DFT results

- NbVNi (Imma): r2SCAN meta-GGA ρλ along the worst axis 15.2 ×10⁻¹⁶ Ω m², transport spin polarisation 1 %
- Ba₂BiUSe₆ (P2₁/c, No. 14): r²SCAN+rVV10 atomic volume 31.2 Å3/atom
- PbIBr (Pnma, No. 62): r²SCAN+rVV10 atomic volume 33.6 Å3/atom
- Sr₃Fe₂SnO₉ (P3̄m1, No. 164), 119Sn Mössbauer spectroscopy: r2SCAN meta-GGA Sn isomer shift relative to CaSnO₃ or SnO₂ 0.08 mm/s, quadrupole splitting ΔEQ of Sn 0.07 mm/s, Vzz at the Sn nucleus -0.89 ×10²¹ V/m², quadrupole asymmetry parameter for tin 0.00